When NiCu3Ag2 (P-3m1) is calculated with OFR2, the cell volume (6 atoms) is 78.71 Å³. We ran r²SCAN on TaReC (P4/nmm) and found that its cell volume (6 atoms) is 74.22 Å³. When Fr2Na3Cl5 (C2/m) is calculated with HISS, the cell volume (Z = 2) is 622.3 Å³. We ran PBEsol on Hf3ZrSn4S16 (P2/m) and found that its cell volume is 549.0 Å³ and its number of atoms in the cell is 24. When PbMoF6 (P312) is calculated with r²SCAN, the cell volume (Z = 1) is 136.2 Å³. We ran PET-MAD-S 1.6 (machine-learned potential) on Au2CuSn (Fm-3m) and found that its cell volume (Z = 4) is 281.7 Å³. We ran r²SCAN on Ge3O5 (P1) and found that its cell volume is 113.6 Å³ and its number of atoms in the cell is 8. When Sn5GeC4 (Imm2) is calculated with PET-MAD-S 1.6 (machine-learned potential), the cell volume is 357.4 Å³, the number of formula units Z is 2 and the volume per atom is 17.87 Å³. We ran GFN1-xTB (tight binding) on In5Ga2AlN8 (P3m1) and found that its cell volume is 247.9 Å³ and its number of formula units Z is 1. When Ag2Rh3Zn (P4/mmm) is calculated with HSE06 (remark: doubtful), the cell volume (Z = 1) is 91.47 Å³. When NiPt (I41/amd) is calculated with PBE, the cell volume is 107.5 Å³, the number of formula units Z is 4 and the volume per atom is 13.43 Å³. When LaMgBN (P4/nmm) is calculated with PBEsol, the cell volume (Z = 2) is 123.3 Å³ and the volume per atom is 15.41 Å³. We ran HSE06 on Ba2MgInAl6 (C222) and found that its cell volume (Z = 2) is 497.9 Å³ and its volume per atom is 24.89 Å³. We ran r²SCAN on Ba2ZnAsN (P21/m) and found that its cell volume (Z = 2) is 261.6 Å³. We ran r²SCAN on Ti4Pt4Ge3Sb (P-43m) and found that its cell volume is 218.2 Å³ and its number of formula units Z is 1. We ran r2SCAN+U+rVV10 on Cs4KCr3Cl12 (I4/mmm) and found that its cell volume is 1101 Å³, its number of atoms in the cell is 40 and its volume per atom is 27.53 Å³. When Ba4Ir2AlGa (Pm) is calculated with r²SCAN, the cell volume is 299.9 Å³ and the number of atoms in the cell is 8. We ran PBE on CSi2 (C2/m) and found that its cell volume is 160.8 Å³ and its number of formula units Z is 4. When MgTiN2 (R-3m) is calculated with LDA, the cell volume (hexagonal axes) is 113.2 Å³, the number of formula units Z is 3 and the volume per atom is 9.433 Å³. We ran PBE on GeMoCSn (P3m1) and found that its cell volume (Z = 1) is 74.71 Å³. We ran r2SCAN+D3(BJ) on CdO (P3m1) and found that its cell volume is 193.5 Å³ and its number of atoms in the cell is 12. We ran r²SCAN on B5N4P (I-4m2) and found that its cell volume (Z = 2) is 138.2 Å³. When NaTaSiO5 (C2/c) is calculated with r2SCAN+rVV10, the cell volume is 384.0 Å³ and the number of atoms in the cell is 32. When Sr2Ag2ZrSe4S (Cm) is calculated with SevenNet-0 (machine-learned potential), the cell volume is 507.2 Å³ and the number of atoms in the cell is 20.